DFT results

[HSE06] NiPNO5 (Pmn21): size of the largest magnetic moment inside any nickel atomic sphere = 1.68 μB
[HSE06] Ag5ZnF8 (I-4): size of the largest magnetic moment inside any silver atomic sphere = 0.57 μB
[HSE06] trigonal RaMnO2 (P3_121): size of the largest magnetic moment inside any manganese atomic sphere = 3.85 μB
[HSE06] triclinic Cr4OF11 (P-1): size of the largest magnetic moment inside any chromium atomic sphere = 2.44 μB, size of the largest magnetic moment inside any oxygen atomic sphere = 0.48 μB
[HSE06] orthorhombic RbK2CrO4 (Fmm2): size of the largest magnetic moment inside any chromium atomic sphere = 0.78 μB
[HSE06] orthorhombic Na5MnO4 (Pmn2_1): size of the largest magnetic moment inside any manganese atomic sphere = 3.17 μB
[HSE06] Sr2CoNpO6 (P21/c): size of the largest magnetic moment inside any cobalt atomic sphere = 2.60 μB, size of the largest magnetic moment inside any neptunium atomic sphere = 1.15 μB
[HSE06] monoclinic KCaCrO4 (P2_1/m): size of the largest magnetic moment inside any chromium atomic sphere = 0.77 μB
[HSE06] trigonal HgVSbCl6 (P312): size of the largest magnetic moment inside any vanadium atomic sphere = 1.77 μB
[HSE06] Ba2InHfO6 (Fm-3m): size of the largest magnetic moment inside any oxygen atomic sphere = 0.18 μB
[HSE06] Cs2KRuO4 (I-4): size of the largest magnetic moment inside any ruthenium atomic sphere = 0.49 μB
[HSE06] GaMo4Se8 (R3m): size of the largest magnetic moment inside any molybdenum atomic sphere = 0.21 μB